With r2SCAN, we obtain for tetragonal La2Pd9Bi in P4/mmm, tetragonal a permittivity at 633 nm (ε1) of 10 and a permittivity at 633 nm (ε2) of 21.
Calculations on monoclinic InSbSe in Cm, monoclinic with r2SCAN+rVV10 yield an elastic constant (C44) of 14.2 GPa, an elastic constant (C55) of 10.5 GPa, an elastic constant (C66) of 9.6 GPa, an elastic constant (C15) of 2.1 GPa, an elastic constant (C25) of -4.3 GPa and an elastic constant (C35) of -6.1 GPa.
Calculations on monoclinic K3Y2CrSe6 in C2/m, monoclinic with r2SCAN+rVV10 yield an effective density of valence states at 300 K of 2.6e+19 per cm³, a distance to the next valence band of its spin of 0.00 eV and a distance to the valence top of the other spin of 0.05 eV.
With r2SCAN with spin–orbit coupling, we obtain for orthorhombic Hg2CdS3 in Cmc2_1, orthorhombic (remark: The undoped crystal's own electrons and holes change the coefficient by 10 μV/K or more up to 10¹⁸ per cm³ at 600 K and up to 10¹⁹ at 900 K, and the second set's often at heavier doping and lower temperature too. Those values, of which some even have their sign reversed, hang on the gap, and on giving electrons and holes the same relaxation time. r2SCAN usually makes a gap too narrow. HSE06 gives these bands a gap of 1.02 eV) a undoped conductivity over relaxation time (300 K) of 0.00039 ×10¹⁸ per Ω m s, a undoped conductivity over relaxation time (600 K) of 0.068 ×10¹⁸ per Ω m s and a undoped conductivity over relaxation time (900 K) of 0.46 ×10¹⁸ per Ω m s.